- hexagonal Sr$_{5}$V$_{3}$O$_{13}$ (space group P6$_{3}$/m): r2SCAN volume V at T = 300 K 15.75 Å^3/atom, theoretical density at a temperature of 300 K 4.01 g/cm3, static bulk modulus 73 GPa, bulk modulus of elasticity at 0 K 71 GPa, bulk modulus of elasticity at 300 K 68 GPa, constant-pressure heat capacity at 300 K 414 J/(mol K)
- LiZr3In4 (space group P4/mmm): r2SCAN E above hull 4 meV/atom, E$_{coh}$ 3.95 eV atom⁻¹, Fermi-level density of states 0.49 per eV per atom, unenhanced Sommerfeld coefficient γ 9.20 mJ/(mol K²), mass per unit volume 7.33 g/cm3
- WAl (space group P-6m2): PBEsol lowest zone-center optical phonon frequency (negative if imaginary) 183.8 cm⁻¹, directionally averaged linear coefficient of thermal expansion (CTE) at 300 K 7.260 ppm/°C, basal-plane linear expansion coefficient α$_{⊥}$ at 300 K 7.779 ppm/°C, CTE ∥ c at 300 K 6.224 ppm/°C, thermodynamic Grüneisen parameter γ$_{th}$ at 300 K 1.842, Cp (300 K) 46.52 J/(mol K)
- Sr4SbAs2 (space group I-42d): r2SCAN+rVV10 E above hull 56 meV/atom, E$_{coh}$ 3.66 eV atom⁻¹, Fermi-level density of states 0.84 per eV per atom, unenhanced Sommerfeld coefficient γ 13.86 mJ/(mol K²), mass per unit volume 4.67 g/cm3, formation energy with SOC -1.280 eV atom⁻¹
- hexagonal SnNb$_{3}$S$_{6}$ (space group P6$_{3}$/mcm): r2SCAN E above hull 0.0 meV/atom, E$_{coh}$ 5.21 eV atom⁻¹, Fermi-level density of states 0.29 per eV per atom, unenhanced Sommerfeld coefficient γ 6.8 mJ/(mol K²), mass per unit volume 4.60 g/cm3, formation energy with SOC -1.179 eV atom⁻¹; vs lab value: SnNb3S6 (hexagonal, Sn-intercalated NbS2): density = 4.707 g/cm³ (calculated from X-ray cell)
- Cr3Ir7 (space group C2/m): r2SCAN E above hull 9 meV/atom, E$_{coh}$ 6.27 eV atom⁻¹, Fermi-level density of states 0.64 per eV per atom, unenhanced Sommerfeld coefficient γ 15.2 mJ/(mol K²), mass per unit volume 18.07 g/cm3, formation energy with SOC -0.243 eV atom⁻¹
- monoclinic Sr$_{3}$Pd$_{2}$Sb$_{4}$ (space group C2/m): r2SCAN+rVV10 E above hull 36 meV/atom, E$_{coh}$ 3.82 eV atom⁻¹, Fermi-level density of states 0.35 per eV per atom, unenhanced Sommerfeld coefficient γ 7.47 mJ/(mol K²), mass per unit volume 6.26 g/cm3, formation energy with SOC -0.939 eV atom⁻¹
- MgYPdRh (space group F-43m): PBEsol+DMFT electronic specific heat coefficient 4.976 mJ/(mol K²)
- VO(OH)2 (space group C2/c): r2SCAN+U+rVV10 phonon contribution to the entropy (T = 50 K) 2.4 J/(mol K), phonon contribution to the entropy (T = 100 K) 12.6 J/(mol K), phonon contribution to the entropy (T = 200 K) 40.8 J/(mol K), phonon contribution to the entropy (T = 298 K) 67.8 J/(mol K), phonon contribution to the entropy (T = 600 K) 135.6 J/(mol K), phonon contribution to the entropy (T = 1000 K) 196.8 J/(mol K)
- Ti2Fe2Ir2ZnSi (space group P4mm): r2SCAN, harmonic, at constant volume lattice specific heat at 298 K in the harmonic approximation (r2SCAN) 178.4 J/(mol K)
- tetragonal digallium pentatelluride (Ga$_{2}$Te$_{5}$) (space group I4/m): PET-OMAD-S (machine-learned potential) directionally averaged linear coefficient of thermal expansion (CTE) at 300 K 14.42 ppm/°C, basal-plane linear expansion coefficient α$_{⊥}$ at 300 K 23.29 ppm/°C, CTE ∥ c at 300 K -3.324 ppm/°C, thermodynamic Grüneisen parameter γ$_{th}$ at 300 K 0.725, Cp (300 K) 170.87 J/(mol K), S_298.15 304.64 J/(mol K)
- hexagonal NbCu$_{2}$ (space group P6/mmm): PBEsol+DMFT electronic specific heat coefficient 2.265 mJ/(mol K²)